Computed values

## CaPd4In6 (space group No. 121)
r²SCAN results
bare intraband plasma frequency ħω_p: 3.74 eV
lowest principal unscreened plasma frequency: 3.58 eV
position of the lowest plasmon resonance: 11.12 eV
solar absorptance αs (opaque): 41 %
visible light transmittance of a 10 nm film: 20 %
width of the energy range where the principal components of Re ε differ in sign: 0.00 eV

## LiY2MnS5 (space group No. 36)
r²SCAN results
c-axis electron effective mass: 0.63 m0
effective mass of electrons along the crystallographic b axis: 0.73 m0
a-axis electron effective mass: 0.98 m0

## Rb3Li2HgF8 (space group No. 164)
r²SCAN results
spontaneous magnetization: 0.049 T
spin polarisation at the Fermi level: -100 %

## VCuGa (space group No. 107)
r²SCAN results
d ln M/d ln V: 2.20
incompressibility K: 133 GPa

## Rb4EuI6 (space group R-3c)
r2SCAN+rVV10 results
magnitude of the Eu spin magnetic moment with spin-orbit coupling: 6.90 μ_B
spin contribution to the total magnetic moment with SOC: 6.98 μB per formula unit

## ordered Mg0.5Zn0.5O (space group No. 156), Al_Mg defect
DD-RSH-CAM results
transition level ε(+/0) measured from the VBM: 5.36 eV
transition level ε(+/0) measured down from the CBM: 0.08 eV

## Hf3Ru3SiP2 (space group P-62m)
r²SCAN results
Fermi-level density of states: 0.45 per eV per atom

## amorphous As50P9Sb9S32
r2SCAN+rVV10 results
remark: a learned potential made the glass
high-frequency dielectric constant: 10.7
ε(0): 15.8

## Na3SeO4H (space group No. 215)
MACE-MPA-0 (machine-learned potential) results
mean atomic volume: 14.9 Å³/atom

## Np2AsON (space group No. 156)
r²SCAN results
bare plasma frequency ωpl: 0.40 eV
Fermi-surface rms average of vF: 0.85 ×10⁵ m/s
bulk resistivity × electron mean free path: 287 ×10⁻¹⁶ Ω m²
lowest Drude plasma frequency: 0.26 eV
largest intraband plasma frequency: 0.45 eV
resistivity × MFP along the best axis: 227 ×10⁻¹⁶ Ω m²

## Hf2Si (space group No. 140)
r²SCAN results
absorptive part of the interband relative permittivity at 3 eV: 17
absorptive part of the interband relative permittivity at 5 eV: 8.4

## SrZr(PO4)2 (space group No. 12)
r²SCAN results
bulk modulus B0: 66 GPa

## InSnO3 (space group No. 162)
rVV10 results
hole effective mass mh* harmonically averaged over directions: 0.801 m0
Voigt–Reuss–Hill shear modulus: 24.72 GPa
Young's modulus (Voigt–Reuss–Hill average): 67.08 GPa
elastic modulus C11: 148.7 GPa
elastic modulus C12: 60.78 GPa

## MgZn6V12O24 (space group No. 1)
r2SCAN+U results
calculated energy gap: 0.83 eV

## Zr2PON (space group No. 59)
r2SCAN+rVV10 results
ρ_calc: 5.61 g/cm³
E_compound − E_competing phases: 11 meV/atom
energy of cohesion: 6.91 eV atom⁻¹

## MgZn2Sb3 (space group No. 14), temperature: 600, bands: hse06, carriers: holes, doping: 19
perturbation theory (r2SCAN) results
electronic dielectric constant supplied to AMSET: 18.7

## La2Ni3P4 (space group P-4m2)
r²SCAN results
worst-axis ρ0λ: 33.5 ×10⁻¹⁶ Ω m²

## ZnInPTe (space group No. 160)
optPBE-vdW results
formation energy from the elements: -0.34 eV atom⁻¹

## BaZnMnTe3 (space group No. 63)
HSE06 results
calculated energy gap: 1.68 eV

## Mg15Sb (space group No. 187)
r²SCAN results
G: 19.9 GPa
modulus of elasticity: 51.4 GPa
Poisson's ratio: 0.29
ρ_calc: 2.23 g/cm³
incompressibility K: 41.4 GPa
universal anisotropic index: 0.16

## orthorhombic InI (010)/cubic Si (111), lattice match 3
r2SCAN+rVV10 results
shortest distance across the interface: 2.66 angstrom

## non-crystalline O60Y40, F_O defect, average over sites, Fermi level at the valence band maximum, referenced to the F2 and O2 molecules
HSE06 results
remark: this method failed its lab check; a learned potential made the glass
formation energy for q = +1: -3.96 eV

## Cu3ScTi3O9 (space group No. 143)
r²SCAN results
ρ_calc: 4.65 g/cm³
E_compound − E_competing phases: 92 meV/atom
energy of cohesion: 5.99 eV atom⁻¹

## NbFeGa5 (space group No. 123)
PET-OMat-S (machine-learned potential) results
Voigt–Reuss–Hill shear modulus: 55.27 GPa
Young's modulus (Voigt–Reuss–Hill average): 142.3 GPa
elastic modulus C11: 179.1 GPa
elastic modulus C12: 65.79 GPa
elastic modulus C13: 80.79 GPa
elastic modulus C33: 191.8 GPa

## LaAg5Se4 (space group No. 71)
r²SCAN results
mean atomic volume: 24.4 Å³/atom

## Ni2Ga2Al (space group No. 164), under biaxial strain of -0.5% in the (0001) plane
r²SCAN results
lowest zone-center optical phonon frequency (negative if imaginary): 153.3 1/cm

## Cd4HgZnS6 (space group No. 156)
HSE06 results
calculated largest gap near EF: 1.685 eV
calculated energy gap between occupied and unoccupied states: 1.685 eV

## SrCa3Ti4O12 (space group No. 6)
r²SCAN results
high-frequency dielectric constant ε∞: 5.58
index of refraction (n): 2.36
linear birefringence: 0.018
sub-bandgap reflectance: 0.164
electronic polarisability: 32.8 Å³ per formula unit
ωLO,max: 820 1/cm

## CsCl-type SmZn
r²SCAN results
bare intraband plasma frequency ħω_p: 4.10 eV
position of the lowest plasmon resonance: 12.41 eV
quasi-static Q_LSPR (−ε1/ε2) at 633 nm: 0.07
solar absorptance αs (opaque): 44 %
visible light transmittance of a 10 nm film: 24 %
mean imaginary part of the interband dielectric function from 800 to 2500 nm: 24

## cubic CdF2 (110)/cubic Si (110), lattice match 2
r2SCAN+rVV10 results
ideal work of separation (W_sep): 2.09 J/m²
shortest distance across the interface: 1.68 angstrom
interface dipole barrier: -1.04 eV

## Ra2Cu2CmNbO8 (space group No. 123)
r²SCAN results
net magnetic moment: 0.00 μB per formula unit

## MgTiCuIn (space group P4mm)
r²SCAN results
bulk modulus B0: 82 GPa